At the MACE-MPA-0 (machine-learned potential) level, Ga5Te6 (C2/m, no. 12) shows a unit cell volume of 585.6 Å³ and a number of formula units Z of 2.

At the DFT-r2SCAN level, Hf2Ti3Zn3 (Pmmm) shows a unit cell volume of 137.2 Å³ and a number of atoms in the cell of 8.

According to DFT (LDA), LaRhAu2 (I4/mmm, no. 139) has a cell volume V (8 atoms) of 150.8 Å³.

At the DFT-r2SCAN level, AgZn2GaSe4 (Pm, no. 6) shows a unit cell volume (Z = 1) of 191.7 Å³.

According to PET-OMAD-S (machine-learned potential), CaIn2PbCl6 (R3, no. 146) has a cell volume (hexagonal axes, Z = 3) of 930.1 Å³.

At the DFT-r2SCAN level, ZnGa4As4S (Imm2, no. 44) shows a volume of the unit cell (Z = 2) of 442.8 Å³.

According to r2SCAN+D3(BJ), YSO (Cmce) has a unit cell volume (Z = 8) of 393.2 Å³ and a volume per atom of 16.38 Å³.

According to DFT-r2SCAN, Na3CdIn (P2_1/m, no. 11) has a unit cell volume of 257.5 Å³ and a number of atoms in the cell of 10.

At the DFT (LDA) level, BaMgH2O2At2 (Cm, no. 8) shows a cell volume of 355.3 Å³ and a number of formula units Z of 2.

According to r2SCAN+rVV10, Rb12Cu4ZnNb6Te24 (C2, no. 5) has a volume of the unit cell of 3472 Å³, a number of atoms in the cell of 94 and a volume per atom of 36.94 Å³.

At the r2SCAN+rVV10 level, NaCa2Y2AsS4 (C2/m, no. 12) shows a unit cell volume of 459.6 Å³ and a number of formula units Z of 2.

At the SG4 level, Sr2BiInS5 (Cmc2_1, no. 36) shows a volume of the conventional unit cell (Z = 4) of 873.3 Å³.

At the DFT-r2SCAN level, Ca2Au15Bi2 (R-3m, no. 166) shows a unit cell volume (hexagonal axes, 57 atoms) of 1180 Å³.

According to DFT-HSE06, Hg3Be2S5 (R3m, no. 160) has a volume of the unit cell (hexagonal axes) of 629.2 Å³, a number of formula units Z of 3 and a volume per atom of 20.97 Å³.

At the DFT-HSE06 level, 7M weberite Ca2Ta2O7 shows a conventional cell volume (308 atoms) of 3976 Å³.

According to DFT-PBEsol, Ga2AlAsSeS2 (Cm) has a unit cell volume (Z = 2) of 316.3 Å³.

According to r2SCAN+rVV10, LiNbN2 (P2/m, no. 10) has a cell volume of 87.68 Å³ and a number of atoms in the cell of 8.

According to r2SCAN+rVV10, Rb3AsBr6 (P2_1/c, no. 14) has a volume of the conventional unit cell of 722.0 Å³ and a number of formula units Z of 2.

According to DFT-HSE06, TaNb2Si2C5 (P3m1, no. 156) has a volume of the conventional unit cell of 125.3 Å³ and a number of atoms in the cell of 10.

According to r2SCAN+D4, MoOCl4 (P-1, no. 2) has a volume of the conventional unit cell (12 atoms) of 289.4 Å³.

According to DFT-PBEsol, LaZnSi3 (I4mm, no. 107) has a cell volume of 184.4 Å³ and a number of formula units Z of 2.

According to DFT-HSE06, Tl3BSe3 (P63/m) has a unit cell volume of 657.7 Å³ and a number of formula units Z of 2.

According to DFT-PBEsol, Nb2C (P-3m1) has a volume of the conventional unit cell of 41.38 Å³ and a number of atoms in the cell of 3.

At the DFT-r2SCAN level, KTiO3 (P4mm, no. 99) shows a cell volume of 74.45 Å³ and a number of formula units Z of 1.